DFT-r2SCAN run on Sc4PtAg3 in P4/mmm finished: E_hull = 34 meV/atom, cohesive energy of the solid = 4.33 eV atom⁻¹, electronic density of states at the Fermi level N(E_F) = 0.66 per eV per atom, γ_band = 12.56 mJ/(mol K²), crystallographic density D_x = 7.50 g/cm3, SOC-corrected formation energy = -0.532 eV atom⁻¹